Simulation summary

We ran MACE-MPA-0 (machine-learned potential) on Zr2Ti2IrCu (space group Pmm2) (2 + 2 superlattice) and found that its energy of formation is -0.34 eV per atom.

When Ba4MnAs4 (space group P42/nmc) is calculated with r2SCAN+rVV10, the energy of formation is -1.15 eV per atom.

We ran r²SCAN on ordered Ta<sub>0.5</sub>Nb<sub>1.5</sub>CAs (space group P3m1) and found that its energy of formation is -0.73 eV per atom.

We ran HSE06 on ordered BaMgSe<sub>0.5</sub>S<sub>1.5</sub> (space group Pmm2) and found that its energy of formation is -1.92 eV per atom.